Calculated properties

Au2O3 [Fdd2] | r2SCAN+SOC (remark: The undoped crystal's own electrons and holes change the coefficient by 10 μV/K or more up to 10¹⁸ per cm³ at 900 K, and the second set's often at heavier doping and lower temperature too. Those values hang on the gap, and on giving electrons and holes the same relaxation time. r2SCAN usually makes a gap too narrow. HSE06 gives these bands a gap of 2.47 eV) | undoped Seebeck coefficient α at 900 K (scattering rate ∝ DOS) -656 μV K⁻¹